Simulation summary

- In₂LiK₅NHS₅ (#1): r2SCAN+rVV10 unit-cell volume 380.1 Å³, number of atoms in the cell 15